First-principles data

According to DFT-r2SCAN, MgAlGe (space group Pnma, orthorhombic) has an energy above hull of 110 meV/atom, a cohesive energy of 3.14 eV/atom, a states at Fermi level of 0.24 per eV per atom, an unenhanced Sommerfeld coefficient of 1.68 mJ/(mol K²) and a density of 3.73 g/cm³.
According to DFT-r2SCAN, Ga2Al4O9 (space group P-3c1, trigonal) has an isochoric heat capacity (50 K) of 10 J/(mol K), an isochoric heat capacity (100 K) of 57 J/(mol K), an isochoric heat capacity (200 K) of 172 J/(mol K), an isochoric heat capacity (298 K) of 249 J/(mol K), an isochoric heat capacity (600 K) of 334 J/(mol K) and an isochoric heat capacity (1000 K) of 358 J/(mol K).
Experimentally, Au2O3 (Fdd2) has a heat capacity of 114 J/(mol K) (298 K). According to DFT-r2SCAN, Au2O3 (space group Fdd2) has an isochoric heat capacity (50 K) of 21.0 J/(mol K), an isochoric heat capacity (100 K) of 43.5 J/(mol K), an isochoric heat capacity (200 K) of 75.0 J/(mol K), an isochoric heat capacity (298 K) of 95.0 J/(mol K), an isochoric heat capacity (600 K) of 115.5 J/(mol K) and an isochoric heat capacity (1000 K) of 121.0 J/(mol K).
According to r²SCAN+rVV10, non-crystalline S0.65Te0.27Ge0.08 (remark: a learned potential made the glass) has a vibrational entropy at 300 K of 4.49 k_B per atom and a zero-point energy of 35.0 meV/atom.
At the DFT-r2SCAN level, BaAu4Al8Si (space group P4mm, tetragonal) shows an energy above hull of 10 meV/atom, a cohesive energy of 4.02 eV/atom, a states at Fermi level of 0.26 per eV per atom, an unenhanced Sommerfeld coefficient of 8.7 mJ/(mol K²), a density of 7.17 g/cm³ and a formation energy with spin-orbit coupling of -0.545 eV/atom.
At the DFT-r2SCAN level, Ca2Ag12Al5 (space group R-3m, rhombohedral) shows an energy above hull of 25 meV/atom, a cohesive energy of 3.15 eV/atom, a states at Fermi level of 0.26 per eV per atom, an unenhanced Sommerfeld coefficient of 11.4 mJ/(mol K²) and a density of 7.06 g/cm³.
According to DFT-r2SCAN, Y3PdN (space group Cmcm, orthorhombic) has an energy above hull of 77 meV/atom, a cohesive energy of 5.33 eV/atom, a states at Fermi level of 0.59 per eV per atom, an unenhanced Sommerfeld coefficient of 6.90 mJ/(mol K²) and a density of 6.13 g/cm³.
At the DFT-r2SCAN level, La5Zn4Ga (space group P4/mmm, tetragonal) shows an energy above hull of 19 meV/atom, a cohesive energy of 3.22 eV/atom, a states at Fermi level of 0.94 per eV per atom, an unenhanced Sommerfeld coefficient of 22.1 mJ/(mol K²) and a density of 6.41 g/cm³.
At the DFT-r2SCAN level, BaSnGe (space group P63/mmc, hexagonal) shows an energy above hull of 33 meV/atom, a cohesive energy of 3.69 eV/atom, a states at Fermi level of 0.10 per eV per atom, an unenhanced Sommerfeld coefficient of 0.69 mJ/(mol K²), a density of 5.71 g/cm³ and a formation energy with spin-orbit coupling of -0.630 eV/atom.
According to r²SCAN+U, Na3Mn2SbO6 (space group C2/m, monoclinic) has an isochoric heat capacity (50 K) of 30 J/(mol K), an isochoric heat capacity (100 K) of 102 J/(mol K), an isochoric heat capacity (200 K) of 200 J/(mol K), an isochoric heat capacity (298 K) of 245 J/(mol K), an isochoric heat capacity (600 K) of 283 J/(mol K) and an isochoric heat capacity (1000 K) of 293 J/(mol K).
According to DFT-r2SCAN, Tl2SrO4 (space group Pnma, orthorhombic) has an isochoric heat capacity (50 K) of 39.2 J/(mol K), an isochoric heat capacity (100 K) of 82.6 J/(mol K), an isochoric heat capacity (200 K) of 132.3 J/(mol K), an isochoric heat capacity (298 K) of 151.9 J/(mol K), an isochoric heat capacity (600 K) of 168.0 J/(mol K) and an isochoric heat capacity (1000 K) of 172.2 J/(mol K).
At the PBEsol+DMFT level, BaRhCoSn2 (space group P4/nmm) (on the lattice of BaRhIrSn2) shows an electronic heat capacity coefficient γ of 18.620 mJ/(mol K²).
According to DFT-r2SCAN, CuMgZn2Se4 (space group I-42m, tetragonal) has an energy above hull of 76 meV/atom, a cohesive energy of 3.10 eV/atom, a states at Fermi level of 0.65 per eV per atom, an unenhanced Sommerfeld coefficient of 12.24 mJ/(mol K²) and a density of 4.82 g/cm³.
At the DFT-r2SCAN level, Au4GaBi2Sb (space group P2/m, monoclinic) shows an energy above hull of 60 meV/atom, a cohesive energy of 2.97 eV/atom, a states at Fermi level of 0.40 per eV per atom, an unenhanced Sommerfeld coefficient of 7.60 mJ/(mol K²), a density of 12.53 g/cm³ and a formation energy with spin-orbit coupling of 0.006 eV/atom.
At the r²SCAN+rVV10 level, Ca4BiSbN (space group I4mm, tetragonal) shows an energy above hull of 64 meV/atom, a cohesive energy of 3.87 eV/atom, a states at Fermi level of 0.40 per eV per atom, an unenhanced Sommerfeld coefficient of 6.65 mJ/(mol K²), a density of 4.57 g/cm³ and a formation energy with spin-orbit coupling of -1.168 eV/atom.
At the DFT-r2SCAN level, Co14NiIr (space group P4/mmm, tetragonal) shows an energy above hull of 16 meV/atom, a cohesive energy of 4.86 eV/atom, a states at Fermi level of 0.75 per eV per atom, an unenhanced Sommerfeld coefficient of 28.3 mJ/(mol K²), a density of 10.04 g/cm³ and a formation energy with spin-orbit coupling of 0.010 eV/atom.
According to r²SCAN+rVV10, Al-Zr-La-Ti-O glass (cation ratio Al:Zr:La:Ti = 56:17:16:11) (remark: a learned potential made the glass) has a vibrational entropy at 300 K of 1.98 k_B per atom and a zero-point energy of 79.0 meV/atom.
At the DFT-r2SCAN level, Ti3NbGa2 (space group P4/mmm) shows an energy above hull of 111 meV/atom, a cohesive energy of 4.72 eV/atom, a states at Fermi level of 0.74 per eV per atom, an unenhanced Sommerfeld coefficient of 10.50 mJ/(mol K²) and a density of 6.37 g/cm³.
According to DFT-r2SCAN, U3Fe2Ge7 (space group Cmmm, orthorhombic) has an energy above hull of 9 meV/atom, a cohesive energy of 4.72 eV/atom, a states at Fermi level of 0.60 per eV per atom, an unenhanced Sommerfeld coefficient of 16.9 mJ/(mol K²), a density of 9.96 g/cm³ and a formation energy with spin-orbit coupling of -0.315 eV/atom.
At the DFT-r2SCAN level, BaSn(OH)6 (space group P21/c, monoclinic) shows an isochoric heat capacity (50 K) of 39 J/(mol K), an isochoric heat capacity (100 K) of 88 J/(mol K), an isochoric heat capacity (200 K) of 158 J/(mol K), an isochoric heat capacity (298 K) of 202 J/(mol K), an isochoric heat capacity (600 K) of 263 J/(mol K) and an isochoric heat capacity (1000 K) of 293 J/(mol K).
According to DFT-r2SCAN, luzonite Ga3AlAs4 (space group P-43m) has a volume at 300 K of 22.95 Å³/atom, a density at 300 K of 4.85 g/cm³, a static bulk modulus of 73 GPa, a bulk modulus at 0 K of 72 GPa, a bulk modulus at 300 K of 71 GPa and a heat capacity at constant pressure at 300 K of 184.0 J/(mol K).
According to r²SCAN+rVV10, Cs3InPu2Br9 (space group C2/m, monoclinic) has an energy above hull of 95 meV/atom, a cohesive energy of 3.52 eV/atom, a states at Fermi level of 0.45 per eV per atom, an unenhanced Sommerfeld coefficient of 15.8 mJ/(mol K²), a density of 4.65 g/cm³ and a formation energy with spin-orbit coupling of -1.769 eV/atom.
According to DFT-r2SCAN, La2Pd3PtSb4 (space group P-4m2, tetragonal) has an energy above hull of 23 meV/atom, a cohesive energy of 4.56 eV/atom, a states at Fermi level of 0.35 per eV per atom, an unenhanced Sommerfeld coefficient of 8.3 mJ/(mol K²), a density of 9.24 g/cm³ and a formation energy with spin-orbit coupling of -0.941 eV/atom.
At the DFT-r2SCAN level, TaPd12Zn3 (space group P4/mmm, tetragonal) shows an energy above hull of 49 meV/atom, a cohesive energy of 4.24 eV/atom, a states at Fermi level of 0.82 per eV per atom, an unenhanced Sommerfeld coefficient of 30.9 mJ/(mol K²), a density of 11.66 g/cm³ and a formation energy with spin-orbit coupling of -0.388 eV/atom.
According to DFT-r2SCAN, NbNi15Al4 (space group P4/mmm, tetragonal) has an energy above hull of 1 meV/atom, a cohesive energy of 4.93 eV/atom, a states at Fermi level of 0.47 per eV per atom, an unenhanced Sommerfeld coefficient of 22.0 mJ/(mol K²) and a density of 8.04 g/cm³.
According to DFT-r2SCAN, Pd4B (space group C2/c, monoclinic) has an energy above hull of 0.0 meV/atom, a cohesive energy of 4.76 eV/atom, a states at Fermi level of 0.28 per eV per atom, an unenhanced Sommerfeld coefficient of 3.30 mJ/(mol K²) and a density of 10.66 g/cm³.
According to DFT-r2SCAN, Ta5Nb (space group Cmmm) has an energy above hull of 10 meV/atom, a cohesive energy of 7.70 eV/atom, a states at Fermi level of 1.28 per eV per atom, an unenhanced Sommerfeld coefficient of 18.12 mJ/(mol K²), a density of 15.29 g/cm³ and a formation energy with spin-orbit coupling of -0.001 eV/atom.
At the r²SCAN, harmonic, at constant volume level, La2Zr2O7 (space group Fd-3m, cubic) (element: La) shows a harmonic heat capacity at 298 K by r2SCAN of 222 J/(mol K).
According to PBEsol+DMFT, PdGeSe4 (space group P2/m, monoclinic) has an electronic heat capacity coefficient γ of 2.244 mJ/(mol K²).
According to DFT-r2SCAN, Ti3Te (space group P21/m, monoclinic) has an energy above hull of 67 meV/atom, a cohesive energy of 4.46 eV/atom, a states at Fermi level of 0.63 per eV per atom, an unenhanced Sommerfeld coefficient of 5.92 mJ/(mol K²), a density of 6.02 g/cm³ and a formation energy with spin-orbit coupling of -0.371 eV/atom.
According to DFT-r2SCAN, Li2TaO3 (space group Fddd, orthorhombic) has an isochoric heat capacity (50 K) of 13.2 J/(mol K), an isochoric heat capacity (100 K) of 41.4 J/(mol K), an isochoric heat capacity (200 K) of 89.4 J/(mol K), an isochoric heat capacity (298 K) of 114.6 J/(mol K), an isochoric heat capacity (600 K) of 139.2 J/(mol K) and an isochoric heat capacity (1000 K) of 145.8 J/(mol K).
At the DFT-r2SCAN level, ScZrRuRh (space group F-43m, cubic) shows an energy above hull of 36 meV/atom, a cohesive energy of 6.22 eV/atom, a states at Fermi level of 0.33 per eV per atom, an unenhanced Sommerfeld coefficient of 3.08 mJ/(mol K²) and a density of 8.33 g/cm³.